Calculated properties

Formula  Space group  Functional  Result
MgHg2S3  Cc  GGA-PBEsol  conventional cell volume (24 atoms) 586.3 Å³
Al8P5BiAs2  Pm  r²SCAN  conventional cell volume 356.7 Å³; number of formula units Z 1
Sn2TeSe  Pmc21  rVV10  conventional cell volume (8 atoms) 253.3 Å³
ordered In0.5Al0.5P  P3m1  GGA-PBE  conventional cell volume 93.98 Å³; number of atoms in the cell 4
Sr3HgO  Pm-3m  r2SCAN+rVV10  conventional cell volume 134.9 Å³; number of atoms in the cell 5
tetragonal LaVO4  I41/amd  PET-MAD-S 1.6+D3(BJ) (machine-learned potential)  conventional cell volume (Z = 4) 360.7 Å³
Re2MoTe6  P-6m2  rev-vdW-DF2  conventional cell volume (9 atoms) 240.8 Å³
CoIn2  P4/mmm  HSE  conventional cell volume (3 atoms) 57.00 Å³; volume per atom 19.00 Å³
Rb2Al3  I4/mmm  GGA-PBEsol  conventional cell volume (Z = 4) 631.2 Å³
Ta2W3Ru4  P-3m1  BEEF-vdW  conventional cell volume 143.0 Å³; number of atoms in the cell 9
Cs2NaYbI6  Fm-3m  SevenNet-0 (machine-learned potential)  conventional cell volume (Z = 4) 1941 Å³; volume per atom 48.52 Å³
defect pyrochlore CsW2O6  -  GGA-PBE  conventional cell volume 1134 Å³; number of atoms in the cell 72
MgAl2S2Se2  R-3m  PBE+D3(BJ)  conventional cell volume (hexagonal axes) 463.6 Å³; number of formula units Z 3
TiSbCO5  C2/m  r2SCAN+U+rVV10  conventional cell volume (Z = 4) 390.4 Å³; volume per atom 12.20 Å³
TiMoAl6  P-1  PET-OMat-S (machine-learned potential)  conventional cell volume 123.3 Å³; number of atoms in the cell 8
YSc4GaN6  Cm  r²SCAN  conventional cell volume (24 atoms) 282.5 Å³; volume per atom 11.77 Å³